Computed values

formula, space group, method, ΔE_hull [meV/atom], volumetric mass density [g/cm3]
Sr2Co(BO3)2, C2/m, r2SCAN+U, 0.0, 4.65